| compound | symmetry | case | theory | remark | result | expt. |
|---|---|---|---|---|---|---|
| monoclinic Ti₃Bi₂Na₂O₁₀ | Pc, no. 7 | - | hybrid DFT (HSE06) | - | theoretical band gap 4.0 eV | - |
| trigonal GeSb₄Se₇ | P-3m1, no. 164 | - | r2SCAN+SOC | - | r2SCAN gap with the coupling 0.15 eV | - |
| trigonal Cr₂NaK₃Cl₉ | P-3m1, no. 164 | - | r2SCAN+U+rVV10 | - | site moments (Cr) 3.10 μB | - |
| Au2Se3 | C2/c | - | r2SCAN+rVV10 | elastically unstable | elastic constant (C44) 19.9 GPa; elastic constant (C55) 6.0 GPa; elastic constant (C66) 4.1 GPa; elastic constant (C15) -9.2 GPa; elastic constant (C25) 5.3 GPa; elastic constant (C35) 0.3 GPa | - |
| tetragonal Fe₄Hf₄Ge₇ | I4/mmm, no. 139 | - | DFT (r2SCAN) | - | states at the Fermi level per eV per atom of its element (Hf 5d) 0.61; states at the Fermi level per eV per atom of its element (Fe 3d) 0.72; states at the Fermi level per eV per atom of its element (Ge 4s) 0.015; states at the Fermi level per eV per atom of its element (Ge 4p) 0.12 | - |
| monoclinic BiAsTe₃ | Cm, no. 8 | - | M05-2X | - | theoretical smallest direct gap 2.548 eV | - |
| monoclinic CsOH·3H₂O | P2₁/c, no. 14 | Li at an interstitial site (Liᵢ) | r2SCAN+rVV10 with HSE06 band edges | further charges may be stable | unpaired electrons (charge +1) 0.00; unpaired electrons (charge 0) 1 | - |
| tetragonal Tl₅Te₃ | I4/mcm, no. 140 | - | r2SCAN+rVV10 | - | shear modulus 14.6 GPa; Young's modulus 38.0 GPa; Poisson ratio 0.30; density 9.20 g/cm³; hydrostatic bulk modulus 32.1 GPa; universal anisotropy index 0.72 | density = 9.29 g/cm³ (Cr5B3 type, X-ray density, X-ray diffraction) |
| monoclinic AlGa₂InN₂As₂ | Pm, no. 6 | - | PET-MAD-S 1.6 (machine-learned potential) | - | volume 17 Å³ per atom | - |
| cubic AlRuCoTi | F-43m, no. 216 | - | DFT (r2SCAN) | - | bulk modulus 216 GPa | - |
| monoclinic Ge₃Se₇ | C2, no. 5 | - | r2SCAN+rVV10 | - | net moment 0.0 μB per atom | - |
| rhombohedral ScFe₂BiO₆ | R3, no. 146 | at 600 K | r2SCAN+U | - | lattice thermal conductivity within one 100 nm grain (a) 2.0 W/(m K); lattice thermal conductivity within one 100 nm grain (b) 2.0 W/(m K); lattice thermal conductivity within one 100 nm grain (c) 1.8 W/(m K) | - |
| tetragonal Ga₇NiY₂ | P4mm, no. 99 | - | DFT (r2SCAN) | - | permittivity at 633 nm (ε1) -3.5; permittivity at 633 nm (ε2) 31 | - |
| tetragonal MgScY₂ | P4/mmm, no. 123 | - | DFT (r2SCAN) | - | wavelength (dip in reflectance) 610 nm; reflectance (dip in reflectance) 47 % | - |
| Im-3m Li(100) on I4/mmm NbPd3(001) | - | - | r2SCAN+rVV10 | - | work of separation 2.58 J/m²; shortest distance across 2.53 Å; contact potential -1.30 eV | - |
| hexagonal Sm₂OSeF₂ | P6₃/m, no. 176 | - | r2SCAN shifted to the HSE06 gap | - | refractive index at long wavelengths 2.13; electronic permittivity 4.52; refractive index at 589 nm 2.20; birefringence at long wavelengths 0.102; birefringence at 589 nm 0.124; Abbe number 22 | - |
| Cs4SnO4 | P21/c | - | DFT (r2SCAN) | - | r2SCAN gap without the coupling 3.26 eV | - |
| monoclinic C₂H₂N₈O₃Pb | C2/c, no. 15 | valence-band holes | r2SCAN+SOC | - | highest power factor over relaxation time (300 K) 9.5 ×10¹⁰ W/(m K² s); highest power factor over relaxation time (600 K) 9.7 ×10¹⁰ W/(m K² s); highest power factor over relaxation time (900 K) 9.3 ×10¹⁰ W/(m K² s) | - |
| alpha-NaFeO2-type HfSrN₂ | R-3m, no. 166 | -1% biaxial strain in the (0001) plane | HSEsol | - | theoretical band gap 1.0 eV | - |
| Mg3Pd3In2 | Immm | - | DFT (r2SCAN) | - | colour CIELAB (L*) 88; colour CIELAB (a*) 0.00; colour CIELAB (b*) 3; colour CIELAB (C*) 3 | - |
| trigonal GaSiAsS | P3m1, no. 156 | - | r2SCAN+rVV10 and r2SCAN | - | largest longitudinal e 0.10 C/m²; largest longitudinal d 2.3 pC/N; largest shear d 2.7 pC/N; size of hydrostatic d 1.4 pC/N; largest longitudinal g 43.5 mV m/N; largest thickness coupling k2 0.2 % | - |
| rhombohedral cobalt(II) titanate | R3c, no. 161 | - | r2SCAN+U | - | bulk modulus 194 GPa | - |
| In2Al2AsSb3 | P-4m2 | - | hybrid DFT (HSE06) | - | mean electron mass 0.07 electron masses | - |
| Ti2Co3Sn2 | R3m | Ni substituting for Co (site 3 of 3), 1 in 12 | DFT (r2SCAN) | doubtful: the cells may be in different spin or electronic states, so their differences needn't come from the stated change | substitution energy -0.1 eV | - |
| BaCl₂ (001)/GdNbO₄ (010) interface | - | - | r2SCAN+rVV10 | - | work of separation 0.440 J/m²; shortest distance across 2.70 Å; interface dipole -0.398 eV | - |
| zircon-type hafnium orthosilicate | - | Al replacing Si neighboring antisite Si on the Hf sublattice (AlSi–SiHf) | hybrid DFT (HSE06) | Al_Si–Si_Hf(+1) can rearrange into a lower defect; Al_Si–Si_Hf can rearrange into a lower defect; the host may rearrange around Al_Si–Si_Hf(+1); the host may rearrange around Al_Si–Si_Hf(+2) | transition level above valence band (+2/+1) 0.21 eV; transition level below conduction band (+2/+1) 7.03 eV | - |
| monoclinic SrSeS₂ | C2/c, no. 15 | - | r2SCAN+rVV10 | - | electron mass (at 3° from a) 0.29 m_e; electron mass (along b) 0.41 m_e; electron mass (at 3° from the normal to the ab plane) 1.9 m_e | - |
| triclinic C₁₆H₁₃N₃O₆S | P-1, no. 2 | - | r2SCAN+rVV10 | - | theoretical least direct gap 2.65 eV | - |
| trigonal HfZnN₂ | P3m1, no. 156 | valence-band holes | r2SCAN+SOC | - | Seebeck coefficient at 600 K (doping 1e+18 per cm³) 604 μV/K; Seebeck coefficient at 600 K (doping 1e+19 per cm³) 408 μV/K; Seebeck coefficient at 600 K (doping 1e+20 per cm³) 225 μV/K; Seebeck coefficient at 600 K (doping 1e+21 per cm³) 101 μV/K | - |
| cubic PbGaCo₂ | Fm-3m, no. 225 | (110) surface, slab: large | the study of adsorption in BEEF-vdW (on RPBE's structures) | - | spread of the adsorption energy of O over BEEF-vdW's ensemble 0.28 eV | - |
| SiO₂ (001) [P4₁2₁2]/InGaN₂ (010) [wurtzite (10-10)] interface | - | - | r2SCAN+rVV10 | - | work of separation 2.50 J/m²; shortest distance across 1.73 Å; interface dipole 2.82 eV | - |
| rhombohedral PtLi₈O₆ | R-3, no. 148 | - | DFT (r2SCAN) | - | static permittivity 10 | - |